Simulation summary

| Crystal | Symmetry | Theory | Result |
|---|---|---|---|
| YHfPt | Pnma | r²SCAN | PDOS(E$_F$) of yttrium 4d orbitals per eV per atom of Y 0.77; PDOS(E$_F$) of hafnium 5d orbitals per eV per atom of Hf 0.74; PDOS(E$_F$) of platinum 5d orbitals per eV per atom of Pt 0.14 |
| BiZnK | P6$_3$/mmc | r2SCAN+rVV10 | PDOS(E$_F$) of zinc 3d orbitals per eV per atom of Zn 0.001; PDOS(E$_F$) of bismuth 6s orbitals per eV per atom of Bi 0.002; PDOS(E$_F$) of bismuth 6p orbitals per eV per atom of Bi 0.033 |
| Ga$_3$PtBa$_2$ | Fmmm | r²SCAN | PDOS(E$_F$) of barium 5d orbitals per eV per atom of Ba 0.48; PDOS(E$_F$) of platinum 5d orbitals per eV per atom of Pt 0.21; PDOS(E$_F$) of gallium 4s orbitals per eV per atom of Ga 0.059; PDOS(E$_F$) of gallium 4p orbitals per eV per atom of Ga 0.60 |
| Ti$_3$MgEu$_4$O$_{12}$ | P-1 | r²SCAN | PDOS(E$_F$) of europium 5d orbitals per eV per atom of Eu 0.026; PDOS(E$_F$) of europium 4f orbitals per eV per atom of Eu 4.75; PDOS(E$_F$) of titanium 3d orbitals per eV per atom of Ti 0.071; PDOS(E$_F$) of oxygen 2p orbitals per eV per atom of O 0.065 |
| Pt$_2$Ir$_3$La$_8$ | P-1 | r²SCAN | PDOS(E$_F$) of lanthanum 5d orbitals per eV per atom of La 0.84; PDOS(E$_F$) of lanthanum 4f orbitals per eV per atom of La 0.078; PDOS(E$_F$) of iridium 5d orbitals per eV per atom of Ir 0.15; PDOS(E$_F$) of platinum 5d orbitals per eV per atom of Pt 0.098 |
| Au$_6$Pd$_5$Mn | Cmmm | r²SCAN | PDOS(E$_F$) of manganese 3d orbitals per eV per atom of Mn 0.11; PDOS(E$_F$) of palladium 4d orbitals per eV per atom of Pd 0.42; PDOS(E$_F$) of gold 5d orbitals per eV per atom of Au 0.11 |
| rhombohedral Bi | R-3m | r2SCAN+rVV10 | PDOS(E$_F$) of bismuth 6s orbitals per eV per atom of Bi 0.010; PDOS(E$_F$) of bismuth 6p orbitals per eV per atom of Bi 0.064 |
| PtSc$_6$Sb$_2$ | P-62m | r²SCAN | PDOS(E$_F$) of scandium 3d orbitals per eV per atom of Sc 0.85; PDOS(E$_F$) of platinum 5d orbitals per eV per atom of Pt 0.14; PDOS(E$_F$) of antimony 5s orbitals per eV per atom of Sb 0.008; PDOS(E$_F$) of antimony 5p orbitals per eV per atom of Sb 0.058 |
| zinc-blende HgSe | F-43m | r2SCAN+rVV10 | PDOS(E$_F$) of mercury 5d orbitals per eV per atom of Hg 0.002; PDOS(E$_F$) of selenium 4p orbitals per eV per atom of Se 0.013 |
| YZr5Zn6 | Immm | r²SCAN | PDOS(E$_F$) of yttrium 4d orbitals per eV per atom of Y 0.82; PDOS(E$_F$) of zirconium 4d orbitals per eV per atom of Zr 0.88; PDOS(E$_F$) of zinc 3d orbitals per eV per atom of Zn 0.010 |
| Al$_2$Au$_5$Mn | Pbam | r²SCAN | PDOS(E$_F$) of manganese 3d orbitals per eV per atom of Mn 0.29; PDOS(E$_F$) of gold 5d orbitals per eV per atom of Au 0.058; PDOS(E$_F$) of aluminum 3p orbitals per eV per atom of Al 0.26 |
| TiYS$_3$ | Pnma | r²SCAN | PDOS(E$_F$) of yttrium 4d orbitals per eV per atom of Y 0.032; PDOS(E$_F$) of titanium 3d orbitals per eV per atom of Ti 0.56; PDOS(E$_F$) of sulfur 3p orbitals per eV per atom of S 0.037 |
| Mn$_{11}$Cu$_7$O$_{24}$ | P1 | r2SCAN+U | PDOS(E$_F$) of copper 3d orbitals per eV per atom of Cu 0.15; PDOS(E$_F$) of manganese 3d orbitals per eV per atom of Mn 0.038; PDOS(E$_F$) of oxygen 2p orbitals per eV per atom of O 0.039 |
| Al$_2$Au$_3$Cu$_4$ | P-1 | r²SCAN | PDOS(E$_F$) of copper 3d orbitals per eV per atom of Cu 0.10; PDOS(E$_F$) of gold 5d orbitals per eV per atom of Au 0.080; PDOS(E$_F$) of aluminum 3p orbitals per eV per atom of Al 0.40 |
| SnPd$_6$Zr | P4/mmm | r²SCAN | PDOS(E$_F$) of zirconium 4d orbitals per eV per atom of Zr 0.23; PDOS(E$_F$) of palladium 4d orbitals per eV per atom of Pd 0.098; PDOS(E$_F$) of tin 5s orbitals per eV per atom of Sn 0.025; PDOS(E$_F$) of tin 5p orbitals per eV per atom of Sn 0.39 |
| Al$_2$Zr$_3$Sc | Pnma | r²SCAN | PDOS(E$_F$) of scandium 3d orbitals per eV per atom of Sc 1.00; PDOS(E$_F$) of zirconium 4d orbitals per eV per atom of Zr 0.76; PDOS(E$_F$) of aluminum 3p orbitals per eV per atom of Al 0.30 |